DFT results

At the Boltzmann equation in r2SCAN+U level, CsNiO2 in P-1 (temperature: 300) (remark: without scattering by spins) shows an average lattice thermal conductivity at room temperature (r2SCAN+U) of 3.97 W/mK, a κ_lat along the lowest-conductivity axis (T = 300 K, BTE, r²SCAN+U) of 0.79 W/mK and a r2SCAN+U Boltzmann-transport phonon thermal conductivity anisotropy factor (highest/lowest direction) at room temperature of 12.87.